DFT results

crystal, symmetry, case, theory, remark, result
Ba2TiSnO6, Fm-3m, -, r²SCAN, -, mean atomic volume 13 Å³/atom
Sc2NiGa, -, "(110) film, about 9 Å thick (on the ordered crystal's own axes), with Cu for the outermost Ni", GGA-PBEsol, -, density of electronic states g(E) within roughly 0.2 eV on either side of the Fermi level 0.851 states/eV per atom
NaHIBr, Cm, -, r2SCAN+rVV10, -, E(VB) − E(VB−1) 0.01 eV
Li4RaSb2, R-3m, -0.5% biaxial strain in the (0001) plane, revTPSS, -, mean atomic volume 25 Å³/atom
Y₃Cu₂Ga, "P4/mmm, no. 123", -, r²SCAN, -, elastic constant C11 115 GPa; elastic constant C12 47.6 GPa; elastic constant C13 54.0 GPa; elastic constant C33 116 GPa; elastic constant C44 40.3 GPa; elastic constant C66 41.5 GPa
BaCu4TiO(PO4)4, P4212, -, r²SCAN, -, first-neighbor distance r(P–O) 1.53 Å; first-neighbor distance r(Ti–O) 1.70 Å; first-neighbor distance r(Cu–O) 1.91 Å; first-neighbor distance r(Ba–O) 2.75 Å
Rb₃Hg₂Cl₇, "I4/mmm, no. 139", -, r2SCAN + SOC, -, spin-orbit-induced spin splitting in the valence band 0.00 meV; valence-band spin-splitting constant 0.00 eV Å; spin-orbit-induced spin splitting in the conduction band 0.00 meV; conduction-band spin-splitting constant α 0.00 eV Å
Sc₃RuGa₂, "P4/mmm, no. 123", 99Ru Mössbauer spectrum, r²SCAN, -, isomer shift at Ru nuclei with respect to a metallic Ru absorber -0.09 mm/s; quadrupole coupling eQV_zz at the Ru site 0.32 mm/s; Ru-site Vzz 4.14 ×10²¹ V/m²; Ru quadrupolar asymmetry parameter ηQ 0.00
Ga₂C, "P6₃/mmc, no. 194", -, GGA-PBEsol, -, density of electronic states g(E) within roughly 0.2 eV on either side of the Fermi level 0.097 states/eV per atom; isotropically averaged Drude plasma energy 2.475 eV; in-plane Drude plasma frequency 1.814 eV; c-axis Drude plasma frequency 3.435 eV; directionally averaged resistivity–mean free path product 47.81 10⁻¹⁶ Ω m²; ab-plane ρ × λ 79.98 10⁻¹⁶ Ω m²
CuScHfSe₄, "Imma, no. 74", "Hf antisite on the Sc site, under the most favorable growth conditions for the defect", r2SCAN with HSE06 band edges, further charges may be stable, midgap formation energy -0.03 eV
Cs₄BeAs₂, "R3̄m, no. 166", -, SG4, -, lowest optical phonon frequency at Γ (imaginary shown as negative) 31.43 cm^-1
Ge₁.₁₁₁Si₁.₈₈₉N₄, "P6₃/m, no. 176", random-alloy phase, r²SCAN, -, mixing enthalpy ΔH_mix 7.5 meV per atom; alloy interaction parameter 0.075 eV per shared site; density 4.07 g/cm3; volume in excess of the Vegard's law prediction -0.1 %
Ba₆S₅, "C2/m, no. 12", -, r2SCAN+rVV10, -, volume scaling exponent of the magnetic moment -1.01; K 36.1 GPa
InGeTe, "R3̄m, no. 166", -, HSE, -, calculated min. direct gap 0.19 eV; density 5.29 g/cm3; signed distance to the hull of all other phases (positive above) 38 meV per atom
hexagonal perovskite Ba₅Ta₄O₁₅, -, "C incorporated on the O sublattice, 3e (0.5, 0, 0), under optimal growth conditions for forming this defect", r2SCAN with HSE06 band edges, further charges may be stable, defect formation energy of the 0 charge state for EF at the valence band edge 3.93 eV; defect formation energy of the -1 charge state for EF at the valence band edge 6.54 eV
CaYIO6, P-31c, -, r²SCAN, -, first-neighbor distance r(I–O) 1.88 Å; first-neighbor distance r(Y–O) 2.27 Å; first-neighbor distance r(Ca–O) 2.41 Å
LaI2, I4/mmm, -, vdW-DF3-opt2, -, net magnetic moment μ 0.0 μB/atom
La₂Sc₂O₅, "Imma, no. 74", "(110) surface plane, terminated by half a plane of ScO over LaO", r²SCAN, -, outward relaxation of surface O atoms relative to the slab center -0.62 Å; outward relaxation of surface Sc atoms relative to the slab center -0.22 Å
Rh₃Ir₄, "I4/mmm, no. 139", -, r²SCAN, -, total DOS at the Fermi energy calculated with SOC 0.94 per eV per atom; cohesive energy Ec including the spin-orbit interaction 5.93 eV atom⁻¹
GaAlBi, "P2₁/m, no. 11", -, r²SCAN, -, calculated band gap 0.0 eV
FrGaS2, C2/c, -, r2SCAN+rVV10, -, electron effective mass at 3° from the normal to the ab plane 0.26 m0; me* (3° from [100]) 0.32 m0; electron effective mass along [010] 0.38 m0
BaSn2O3, Pca21, "N substituting for O (site 2 of 3), 1 in 12", r²SCAN, -, unit-cell parameter a 9.547 Å; lattice parameter b 8.756 Å; unit-cell edge length c 5.842 Å; average of the 2 shortest interatomic distances from the doping site 2.059 Å; change in average atomic volume -0.319 %
Na₂TaBiO₆, "R3, no. 146", under biaxial strain of -0.8% in the (0001) plane, GGA-PBEsol, -, lowest optical phonon frequency at Γ (imaginary shown as negative) 73.22 cm^-1; average electronic part of the relative permittivity 5.869; direction-averaged n(0) 2.422; Δn (ne − no) 0.059
BL Ta₂PtSe₆, -, -, r2SCAN+rVV10, this method failed a lab check: work of separation, interfacial work of separation 0.344 J m-2
RbTb₂Ag₃Te₅, "Cmcm, no. 63", -, r2SCAN+rVV10, -, density 6.83 g/cm3; signed distance to the hull of all other phases (positive above) -19 meV per atom
AsS2, P-1, -, r2SCAN+rVV10, -, elastic constant C44 13.2 GPa; elastic constant C55 27.7 GPa; elastic constant C66 9.9 GPa; elastic constant C14 5.4 GPa; elastic constant C15 3.3 GPa; elastic constant C16 -0.9 GPa
Ti₂MnIr, "P4/mmm, no. 123", -, r²SCAN, -, first-neighbor distance r(Ti–Ir) 2.63 Å; first-neighbor distance r(Ti–Mn) 2.63 Å
ZrSb₂, "I4/mcm, no. 140", -, r²SCAN, -, lowest optical phonon frequency at Γ (imaginary shown as negative) 53.08 cm^-1
Ca₃C₃Se, "Cmmm, no. 65", -, r2SCAN shifted to the HSE06 gap, -, "refractive index in the long-wavelength limit 2.41; high-frequency dielectric constant 5.80; index of refraction n for 589 nm light 2.62; long-wavelength birefringence 0.801; birefringence (λ = 589 nm) 0.941; E_onset (direct absorption, α = 1/μm) 1.13 eV"
La₃Au₂In₉, "Immm, no. 71", -, r²SCAN, -, ε2^inter(0.5 eV) 66; ε2^inter(0.75 eV) 43; ε2^inter(1 eV) 39; ε2^inter(1.25 eV) 34; ε2^inter(1.5 eV) 36; ε2^inter(2 eV) 25
a-(In₂O₃)₀.₄₁₇(SiO₂)₀.₃₇₉(Al₂O₃)₀.₀₉₈(ZnO)₀.₁₀₆, -, -, r2SCAN+rVV10, a learned potential made the glass; this method failed its lab check; its conductivities tend to be low, Allen-Feldman thermal conductivity at 100 K 0.383 W/m-K; Allen-Feldman thermal conductivity at 150 K 0.498 W/m-K; Allen-Feldman thermal conductivity at 200 K 0.576 W/m-K; Allen-Feldman thermal conductivity at 250 K 0.629 W/m-K; Allen-Feldman thermal conductivity at 400 K 0.715 W/m-K; Allen-Feldman thermal conductivity at 500 K 0.743 W/m-K
BaSr2Pt7B2, R-3m, -, r²SCAN, -, Ba-site Vzz 26.8 ×10²¹ V/m²; Ba quadrupolar asymmetry parameter ηQ 0.00; unsigned quadrupole coupling constant (QCC) of Ba 153 MHz; max. NQR freq. (Ba) 76.4 MHz; Sr-site Vzz 0.00 ×10²¹ V/m²